tetragonal Ba2Pt3CuSi4 [P-4m2, tetragonal]; r2SCAN meta-GGA; Si 3p orbital occupancy per atom: 3.1; DOS-weighted average of E − EF over occupied Si 3p states: -3.25 eV
hexagonal K3Bi [P63/mmc, hexagonal]; r2SCAN+rVV10; K 3p orbital occupancy per atom: 6.0; potassium 3p band centre (filled states only, valence band top at zero): -14.80 eV; Bi 6s orbital occupancy per atom: 1.8; bismuth 6s band centre (filled states only, valence band top at zero): -8.94 eV; Bi 6p orbital occupancy per atom: 4.7; bismuth 6p band centre (filled states only, valence band top at zero): -0.31 eV
ErCuIn [P-62m]; r2SCAN meta-GGA; Er 5d orbital occupancy per atom: 2.2; DOS-weighted average of E − EF over occupied Er 5d states: -2.21 eV; Cu 3d orbital occupancy per atom: 9.7; DOS-weighted average of E − EF over occupied Cu 3d states: -3.36 eV; In 5s orbital occupancy per atom: 1.1; DOS-weighted average of E − EF over occupied In 5s states: -6.00 eV
triclinic ZnIn2Te2S2 [P1, triclinic]; r2SCAN+rVV10; Zn 3d orbital occupancy per atom: 10; zinc 3d band centre (filled states only, valence band top at zero): -6.72 eV; In 5s orbital occupancy per atom: 1.0; indium 5s band centre (filled states only, valence band top at zero): -6.20 eV; In 5p orbital occupancy per atom: 1.6; Te 5s orbital occupancy per atom: 1.8
triclinic RaGa2GeSe6 [P1, triclinic]; r2SCAN+rVV10; Se 4p orbital occupancy per atom: 4.6; selenium 4p band centre (filled states only, valence band top at zero): -2.05 eV
orthorhombic ZrSnTe3 [Pnma, orthorhombic]; r2SCAN+rVV10; Zr 4d orbital occupancy per atom: 2.8; zirconium 4d band centre (filled states only, valence band top at zero): -2.73 eV; Sn 5s orbital occupancy per atom: 1.8; tin 5s band centre (filled states only, valence band top at zero): -6.04 eV; Sn 5p orbital occupancy per atom: 2.0; Te 5s orbital occupancy per atom: 1.8
tetragonal SbF3 [P4/nmm, tetragonal]; r2SCAN+rVV10; Sb 5s orbital occupancy per atom: 1.7; antimony 5s band centre (filled states only, valence band top at zero): -5.89 eV; Sb 5p orbital occupancy per atom: 1.1; antimony 5p band centre (filled states only, valence band top at zero): -4.72 eV; F 2p orbital occupancy per atom: 5.6; fluorine 2p band centre (filled states only, valence band top at zero): -4.38 eV
BaPd3Si [Imma]; r2SCAN meta-GGA; Ba 5p orbital occupancy per atom: 6.0; DOS-weighted average of E − EF over occupied Ba 5p states: -13.48 eV; Pd 4d orbital occupancy per atom: 9.4; DOS-weighted average of E − EF over occupied Pd 4d states: -3.02 eV; Si 3p orbital occupancy per atom: 3.0; DOS-weighted average of E − EF over occupied Si 3p states: -3.25 eV
cubic YScNiPt [F-43m, cubic]; r2SCAN meta-GGA; Pt 5d orbital occupancy per atom: 9.0; DOS-weighted average of E − EF over occupied Pt 5d states: -3.91 eV
orthorhombic Zr5Ir6In [Immm, orthorhombic]; r2SCAN meta-GGA; In 5p orbital occupancy per atom: 2.4; DOS-weighted average of E − EF over occupied In 5p states: -4.02 eV
tetragonal NpNiAsN [P4/nmm, tetragonal]; r2SCAN meta-GGA; As 4s orbital occupancy per atom: 1.6; DOS-weighted average of E − EF over occupied As 4s states: -11.85 eV; As 4p orbital occupancy per atom: 3.6; DOS-weighted average of E − EF over occupied As 4p states: -4.05 eV; N 2p orbital occupancy per atom: 3.6; DOS-weighted average of E − EF over occupied N 2p states: -3.62 eV
Cs2NaScH6 [Fm-3m]; r2SCAN meta-GGA; Cs 5p orbital occupancy per atom: 6.0; cesium 5p band centre (filled states only, valence band top at zero): -6.94 eV; Sc 3d orbital occupancy per atom: 1.4; scandium 3d band centre (filled states only, valence band top at zero): -0.83 eV; H 1s orbital occupancy per atom: 1.5; hydrogen 1s band centre (filled states only, valence band top at zero): -0.67 eV
monoclinic RbFeBP2O8(OH) [P21/c, monoclinic]; r2SCAN+U; Rb 4p orbital occupancy per atom: 6.0; rubidium 4p band centre (filled states only, valence band top at zero): -8.26 eV; Fe 3d orbital occupancy per atom: 5.6; iron 3d band centre (filled states only, valence band top at zero): -5.54 eV; H 1s orbital occupancy per atom: 0.3; hydrogen 1s band centre (filled states only, valence band top at zero): -6.82 eV
rhombohedral SrIrCuGa [R3m, rhombohedral]; r2SCAN meta-GGA; Ir 5d orbital occupancy per atom: 8.4; DOS-weighted average of E − EF over occupied Ir 5d states: -2.38 eV; Cu 3d orbital occupancy per atom: 9.7; DOS-weighted average of E − EF over occupied Cu 3d states: -3.15 eV; Ga 4s orbital occupancy per atom: 1.3; DOS-weighted average of E − EF over occupied Ga 4s states: -7.07 eV
Sc2ZrCo [Imm2]; r2SCAN meta-GGA; Sc 3d orbital occupancy per atom: 1.9; DOS-weighted average of E − EF over occupied Sc 3d states: -1.35 eV; Zr 4d orbital occupancy per atom: 3.3; DOS-weighted average of E − EF over occupied Zr 4d states: -1.54 eV; Co 3d orbital occupancy per atom: 7.8; DOS-weighted average of E − EF over occupied Co 3d states: -2.15 eV
trigonal CsRbTiF6 [P312, trigonal]; r2SCAN meta-GGA; F 2p orbital occupancy per atom: 5.6; fluorine 2p band centre (filled states only, valence band top at zero): -1.07 eV